Simulation summary

Formula	Symmetry	System	Functional	Remark	Result
ordered Hf0.5Zr0.5O2	Pc	Y incorporated on the Zr sublattice neighboring Mg incorporated on the Hf sublattice, ordered alloy	HSE06	the host may rearrange around Mg_Hf–Y_Zr(+1); the host may rearrange around Mg_Hf(+1); a lower state of Mg_Hf(+1) may be missing	binding energy Eb (> 0 is attractive) for Mg_Hf⁺¹ + Y_Zr⁰ -> (Mg_Hf–Y_Zr)⁺¹ 0.78 eV
C	Fd-3m	interstitial C next to interstitial H	HSE06	-	binding energy Eb (> 0 is attractive) for C_i⁰ + H_i⁺¹ -> (C_i–H_i)⁺¹ 3.55 eV; binding energy Eb (> 0 is attractive) for C_i⁰ + H_i⁰ -> (C_i–H_i)⁰ 4.00 eV; binding energy Eb (> 0 is attractive) for C_i⁰ + H_i⁻¹ -> (C_i–H_i)⁻¹ 3.69 eV
HfO2	Pca21	Al on Hf's site next to Si on Hf's site	r2SCAN	-	binding energy Eb (> 0 is attractive) for Al_Hf⁰ + Si_Hf⁰ -> (Al_Hf–Si_Hf)⁰ 0.67 eV; binding energy Eb (> 0 is attractive) for Al_Hf⁻¹ + Si_Hf⁰ -> (Al_Hf–Si_Hf)⁻¹ 0.68 eV; binding energy Eb (> 0 is attractive) for Al_Hf⁻¹ + Si_Hf⁻² -> (Al_Hf–Si_Hf)⁻³ 0.38 eV
h-BN	-	N antisite on the B site neighboring C incorporated on the B sublattice	HSE06	some electrons of C_B–N_B(-2) may be the host's own; the host may rearrange around N_B(-1)	binding energy Eb (> 0 is attractive) for C_B⁻¹ + N_B⁻¹ -> (C_B–N_B)⁻² 1.84 eV
zinc-blende GaP	-	H interstitial defect neighboring Cd incorporated on the Ga sublattice	HSE06	-	binding energy Eb (> 0 is attractive) for Fermi energy at the valence band edge 0.88 eV; binding energy Eb (> 0 is attractive) for Fermi energy at mid-gap 0.88 eV; binding energy Eb (> 0 is attractive) for Fermi energy at the conduction band edge -0.43 eV; binding energy Eb (> 0 is attractive) for neutral defects 2.51 eV
zinc-blende CdTe	F-43m	Ga on Cd's site next to P on Te's site	HSE06	-	binding energy Eb (> 0 is attractive) for Fermi energy at mid-gap 0.61 eV; binding energy Eb (> 0 is attractive) for Fermi energy at the conduction band edge 0.61 eV; binding energy Eb (> 0 is attractive) for neutral defects 2.12 eV
monoclinic indium gallium zinc oxide (InGaZnO4)	P2/m	In vacancy defect neighboring Al incorporated on the Zn sublattice, ordered alloy	PBE0	Al_Zn–v_In can rearrange into a lower defect	binding energy Eb (> 0 is attractive) for Al_Zn⁺¹ + Va_In⁻² -> (Al_Zn–Va_In)⁻¹ 0.75 eV; binding energy Eb (> 0 is attractive) for Al_Zn⁺¹ + Va_In⁻³ -> (Al_Zn–Va_In)⁻² 0.94 eV
4H-SiC	-	vanadium incorporated on the Si sublattice neighboring As incorporated on the Si sublattice	HSE06	-	binding energy Eb (> 0 is attractive) for As_Si⁺¹ + V_Si⁺¹ -> (As_Si–V_Si)⁺² -0.47 eV; binding energy Eb (> 0 is attractive) for As_Si⁺¹ + V_Si⁰ -> (As_Si–V_Si)⁺¹ 0.03 eV; binding energy Eb (> 0 is attractive) for As_Si⁺¹ + V_Si⁻¹ -> (As_Si–V_Si)⁰ 0.46 eV
anatase TiO2	I4_1/amd	H interstitial defect neighboring Y incorporated on the Ti sublattice	r2SCAN	-	binding energy Eb (> 0 is attractive) for Y_Ti⁰ + H_i⁺¹ -> (Y_Ti–H_i)⁺¹ 0.31 eV; binding energy Eb (> 0 is attractive) for Y_Ti⁻¹ + H_i⁺¹ -> (Y_Ti–H_i)⁰ 0.39 eV
CuAu-I ordered In0.5Ga0.5As	-	Sn incorporated on the In sublattice neighboring S incorporated on the As sublattice, ordered alloy	HSE06	-	binding energy Eb (> 0 is attractive) for S_As⁺¹ + Sn_In⁺¹ -> (S_As–Sn_In)⁺² -0.57 eV
w-AlN	-	Zr incorporated on the Al sublattice neighboring Ca incorporated on the Al sublattice	PBE0	-	binding energy Eb (> 0 is attractive) for Ca_Al⁺¹ + Zr_Al⁺¹ -> (Ca_Al–Zr_Al)⁺² -0.11 eV; binding energy Eb (> 0 is attractive) for Ca_Al⁰ + Zr_Al⁺¹ -> (Ca_Al–Zr_Al)⁺¹ 0.22 eV; binding energy Eb (> 0 is attractive) for Ca_Al⁻¹ + Zr_Al⁺¹ -> (Ca_Al–Zr_Al)⁰ 0.61 eV; binding energy Eb (> 0 is attractive) for Ca_Al⁻¹ + Zr_Al⁰ -> (Ca_Al–Zr_Al)⁻¹ 0.11 eV
tetragonal GeO2	-	H interstitial defect neighboring a Ge vacancy defect	PBE0	v_Ge–H_i can rearrange into a lower defect; v_Ge can rearrange into a lower defect	binding energy Eb (> 0 is attractive) for Va_Ge⁻³ + H_i⁺¹ -> (Va_Ge–H_i)⁻² 3.15 eV
corundum (Al2O3)	-	Cu interstitial defect neighboring C incorporated on the O sublattice	PBE0	C_O–Cu_i(+7) may not be converged; the host may rearrange around C_O–Cu_i(+7); C_O(+4) may not be converged; a level of C_O–Cu_i may be missing	binding energy Eb (> 0 is attractive) for C_O⁺⁴ + Cu_i⁺³ -> (C_O–Cu_i)⁺⁷ -1.77 eV
beta-Si3N4	-	Mg incorporated on the Si sublattice neighboring Mg incorporated on the Si sublattice	HSE06	the host may rearrange around Mg_Si–Mg_Si(0)	binding energy Eb (> 0 is attractive) for Mg_Si⁰ + Mg_Si⁰ -> (Mg_Si–Mg_Si)⁰ 1.82 eV
C-type Sc2O3	-	Sc vacancy defect neighboring F incorporated on the O sublattice	r2SCAN	the host may rearrange around F_O–v_Sc(+2); the host may rearrange around v_Sc(+1)	binding energy Eb (> 0 is attractive) for F_O⁺¹ + Va_Sc⁺¹ -> (F_O–Va_Sc)⁺² 0.56 eV
monoclinic ZrO2	-	Nb incorporated on the Zr sublattice neighboring Ga incorporated on the Zr sublattice	r2SCAN	-	binding energy Eb (> 0 is attractive) for Ga_Zr⁻¹ + Nb_Zr⁺¹ -> (Ga_Zr–Nb_Zr)⁰ 0.37 eV; binding energy Eb (> 0 is attractive) for Ga_Zr⁻¹ + Nb_Zr⁰ -> (Ga_Zr–Nb_Zr)⁻¹ 0.10 eV; binding energy Eb (> 0 is attractive) for Ga_Zr⁻¹ + Nb_Zr⁻¹ -> (Ga_Zr–Nb_Zr)⁻² -0.08 eV